Compound  Space group  Case  Functional  Remark  Unpaired electrons (charge 0)  Unpaired electrons (charge -1)
rhombohedral CdPdF6  R-3  lithium replacing cadmium (Li(Cd))  r²SCAN with HSE06 band edges  further charges may be stable  1  0.00